compound	symmetry	functional	remark	result
orthorhombic CsYZnTe₃	Cmcm	Boltzmann equation in the hybrid HSE06	-	off-diagonal share of the lattice thermal conductivity at room temperature in an HSE06 BTE calculation 10.00 %; κL,max/κL,min (HSE06, 300 K) 4.2; smallest eigenvalue of the HSE06 κl tensor at room temperature 0.32 W/(m K); mode-averaged phonon linewidth normalized by frequency at room temperature with the HSE06 hybrid functional 3.1 %; mean phonon thermal conductivity at room temperature from Boltzmann transport with the HSE06 hybrid functional 0.84 W/(m K)
orthorhombic Ti₅Co₆Ni	Immm	DFT (PBEsol)	-	density of electronic states g(E) within roughly 0.4 eV on either side of the Fermi level 0.804 states/eV per atom; isotropic shear modulus μ (Hill approximation) 69.53 GPa; Young's modulus (Voigt–Reuss–Hill average) 187.5 GPa; isotropic Poisson ratio (VRH) 0.348; vL (polycrystal) 6.330 km/s; polycrystalline shear wave velocity 3.054 km/s
tetragonal CsNdNb₂O₇	P4/mmm	hybrid DFT (HSE06)	4f levels left out	calculated lowest direct bandgap 3.26 eV
monoclinic CaB₃O₃(OH)₅·4H₂O	P2₁/c	revTPSS	-	incompressibility 24 GPa